C24H22Cu2I2N4 (space group P-1)
functional: r2SCAN+rVV10
elastic constant C24: 3.7 GPa
elastic constant C25: 0.8 GPa
elastic constant C26: 2.1 GPa
elastic constant C34: -0.6 GPa
elastic constant C35: -4.4 GPa
elastic constant C36: 4.7 GPa

intermetallic TiNi5 (space group Cmmm, No. 65)
functional: r2SCAN
elastic constant C11: 270 GPa
elastic constant C12: 172 GPa
elastic constant C13: 173 GPa
elastic constant C22: 291 GPa
elastic constant C23: 167 GPa
elastic constant C33: 290 GPa

trigonal GST-147
functional: r2SCAN+rVV10
elastic constant C11: 82.1 GPa
elastic constant C12: 19.2 GPa
elastic constant C13: 20.0 GPa
elastic constant C33: 37.9 GPa
elastic constant C44: 23.8 GPa
elastic constant C14: 11.7 GPa

strontium nickel tin germanide (SrNiSnGe2) (space group I4mm, No. 107)
functional: r2SCAN
elastic constant C11: 113 GPa
elastic constant C12: 59.6 GPa
elastic constant C13: 54.1 GPa
elastic constant C33: 120 GPa
elastic constant C44: 39.2 GPa
elastic constant C66: 38.8 GPa

scandium iron platinum carbide (Sc2FePtC) (space group P4/mmm, No. 123)
functional: r2SCAN
elastic constant C11: 265 GPa
elastic constant C12: 69.3 GPa
elastic constant C13: 62.0 GPa
elastic constant C33: 345 GPa
elastic constant C44: 51.1 GPa
elastic constant C66: 57.0 GPa

Sc3PdAl12 (space group P4/mmm)
functional: r2SCAN
elastic constant C11: 192 GPa
elastic constant C12: 50.5 GPa
elastic constant C13: 55.5 GPa
elastic constant C33: 188 GPa
elastic constant C44: 76.7 GPa
elastic constant C66: 72.5 GPa

intermetallic In8Bi3 (space group C2/m, No. 12)
functional: r2SCAN+rVV10
elastic constant C46: 3.4 GPa

intermetallic La2PtAu (space group P21/m, No. 11)
functional: r2SCAN
elastic constant C44: 24.9 GPa
elastic constant C55: 14.3 GPa
elastic constant C66: 27.0 GPa
elastic constant C15: 6.3 GPa
elastic constant C25: 2.7 GPa
elastic constant C35: -7.4 GPa

intermetallic SrPd2Al (space group Pmmn, No. 59)
functional: r2SCAN
elastic constant C11: 132 GPa
elastic constant C12: 41.0 GPa
elastic constant C13: 36.2 GPa
elastic constant C22: 91.7 GPa
elastic constant C23: 44.5 GPa
elastic constant C33: 83.4 GPa

molybdenum chromium carbide (MoCrC) (space group P21/c, No. 14)
functional: r2SCAN
elastic constant C44: 115 GPa
elastic constant C55: 136 GPa
elastic constant C66: 131 GPa
elastic constant C15: 50.9 GPa
elastic constant C25: 38.8 GPa
elastic constant C35: 46.6 GPa

Rb2HgTeS (space group P21/m)
functional: r2SCAN+rVV10
elastic constant C44: 11.3 GPa
elastic constant C55: 4.0 GPa
elastic constant C66: 5.1 GPa
elastic constant C15: 4.2 GPa
elastic constant C25: -0.5 GPa
elastic constant C35: 1.4 GPa

Sr10N5BrCl4 (space group R-3m)
functional: r2SCAN
elastic constant C11: 102 GPa
elastic constant C12: 31.5 GPa
elastic constant C13: 28.4 GPa
elastic constant C33: 93.4 GPa
elastic constant C44: 30.2 GPa
elastic constant C14: -6.7 GPa